r2SCAN predicts that K4MnO3I2 (P21/m) has a unit cell volume (20 atoms) of 612.0 Å³. r2SCAN gives Y2BaH6 (I4/mmm) a unit cell volume (18 atoms) of 250.9 Å³. PBE predicts that Lu2TeO6 (P4_2/mnm) has a unit cell volume of 242.1 Å³, a number of atoms in the cell of 18 and a volume per atom of 13.45 Å³. r2SCAN predicts that Ni5CoIr2Si8 (Pm) has a unit cell volume (16 atoms) of 200.7 Å³. PBE gives Re3CdN6 (R3) a unit cell volume (hexagonal axes, 60 atoms) of 800.4 Å³. EAM (force field) gives AuAg9 (P4/m) a unit cell volume of 170.1 Å³, a number of formula units Z of 1 and a volume per atom of 17.01 Å³. r2SCAN gives AlPtCa (Pnma) a unit cell volume (12 atoms) of 238.8 Å³ and a volume per atom of 19.90 Å³. r2SCAN+rVV10 gives Nb3Te4 (P63/m) a unit cell volume (Z = 2) of 364.1 Å³ and a volume per atom of 26.01 Å³.